{"compound": "BaMgO2", "space_group": "P4/nmm", "method": "B3PW91", "volume of the conventional unit cell [Å³]": 121.0, "number of formula units Z": 2}
{"compound": "RbK2OCl", "space_group": "P4/mbm", "method": "PBEsol", "cell volume [Å³]": 274.7, "number of atoms in the cell": 10}
{"compound": "MgInZrN3", "space_group": "Imm2, no. 44", "method": "r2SCAN", "volume of the conventional unit cell (12 atoms) [Å³]": 141.7}
{"compound": "FeP3N6", "space_group": "Fdd2", "method": "r²SCAN+rVV10", "volume of the conventional unit cell (Z = 8) [Å³]": 884.0}
{"compound": "V3W2Al", "space_group": "P4/mmm", "method": "r²SCAN+SOC", "unit cell volume [Å³]": 86.34, "number of atoms in the cell": 6}
{"compound": "PtRu3Ni2Si3", "space_group": "Amm2", "method": "PBE", "unit cell volume [Å³]": 232.1, "number of formula units Z": 2}
{"compound": "RuSn5Pb3", "space_group": "P-62m, no. 189", "method": "r2SCAN", "volume of the unit cell (Z = 1) [Å³]": 238.8}
{"compound": "MgZn2SeTe2", "space_group": "I-4m2, no. 119", "method": "r2SCAN", "unit cell volume (12 atoms) [Å³]": 337.5}
{"compound": "TiSiO4 (titanium orthosilicate)", "space_group": "Cmmm, no. 65", "method": "MACE-MPA-0 (machine-learned potential)", "volume of the conventional unit cell (Z = 2) [Å³]": 111.1}
{"compound": "TaCo6Ti5", "space_group": "Cmmm, no. 65", "method": "EAM (force field)", "cell volume [Å³]": 339.6, "number of formula units Z": 2}
{"compound": "PbHgSiS4", "space_group": "I-4, no. 82", "method": "HSE06", "unit-cell volume [Å³]": 334.6, "number of atoms in the cell": 14}
{"compound": "LT-LCO", "method": "HSE06", "volume of the unit cell [Å³]": 502.4, "number of formula units Z": 16}